DFT results

tetragonal La2CoO4 [I4/mmm] by PBE -> unit cell volume 187.9 Å³, number of atoms in the cell 14
Ca<sub>3</sub>Lu<sub>2</sub>Hf<sub>3</sub>O<sub>12</sub> [P1, triclinic] by r²SCAN -> volume of the unit cell 255.8 Å³, number of formula units Z 1
SiO2 [P213] by PBE+D3(BJ) -> volume of the unit cell 327.5 Å³, number of formula units Z 8
In2PAs [P3m1] by optB88-vdW -> unit cell volume (4 atoms) 113.7 Å³, volume per atom 28.43 Å³
TlHgN3O6 [R3] by PBEsol -> volume of the conventional unit cell (hexagonal axes) 486.5 Å³, number of formula units Z 3
LaMn<sub>2</sub>Ge<sub>2</sub> [I4/mmm, tetragonal] by r²SCAN -> unit cell volume 197.3 Å³, number of atoms in the cell 10, volume per atom 19.73 Å³
BaZnAl<sub>3</sub> [I-4m2, tetragonal] by MACE-MPA-0 (machine-learned potential) -> cell volume (10 atoms) 234.1 Å³
Rb<sub>2</sub>AgFeCl<sub>6</sub> [I4/mmm, tetragonal] by r2SCAN+U+rVV10 -> unit cell volume (20 atoms) 510.8 Å³, volume per atom 25.54 Å³
AgAlSnS<sub>4</sub> [I-4, tetragonal] by MACE-MPA-0+D3(BJ) (machine-learned potential) -> unit cell volume (Z = 2) 323.1 Å³, volume per atom 23.08 Å³
S [I4/mmm] by vdW-DF3-opt2 -> unit cell volume 86.81 Å³, number of atoms in the cell 4
LaPdAuSn<sub>2</sub> [P2<sub>1</sub>/m, monoclinic] by PET-OMat-S (machine-learned potential) -> cell volume V 239.8 Å³, number of formula units Z 2
TlPS2TeSe [P1] by PET-OMAD-S (machine-learned potential) -> cell volume (6 atoms) 166.7 Å³